Simulation summary

Within HSE06, tetragonal Mo₃W₂Ta (space group I4/mmm) is found to have a density of electronic states g(E) within roughly 0.4 eV on either side of the Fermi level of 0.362 states/eV per atom.

Within HISS, Mo_Hf in hexagonal HfB₂ (1 of 8 replaced) is found to have a density of electronic states g(E) within roughly 0.4 eV on either side of the Fermi level of 0.118 states/eV per atom.